First-principles data

Mo<sub>3</sub>WS<sub>6</sub>Se<sub>2</sub> (P3m1, #156)
functional: PBE+D3(BJ)
volume of the unit cell (12 atoms): 214.2 Å³

ZrSnS3Se (Cm)
functional: HSE06+D3
cell volume (12 atoms): 293.1 Å³

ZnCd<sub>2</sub>CaS<sub>4</sub> (R3m, #160)
functional: GGA-PBEsol
volume of the unit cell (hexagonal axes): 587.7 Å³
number of formula units Z: 3

AlAuCdO<sub>4</sub> (R3m, #160)
functional: GGA-PBEsol
unit-cell volume (hexagonal axes, 21 atoms): 259.7 Å³
volume per atom: 12.37 Å³